{"compound": "FeAl3Si2", "space_group": "Pbcn", "system": "(110) surface", "method": "the study of adsorption in HSE06+D4 (starting from r2SCAN's structures)", "remark": "on one of two sides that nearly tie", "ΔE_Cl* (HSE06+D4) [eV]": -1.90}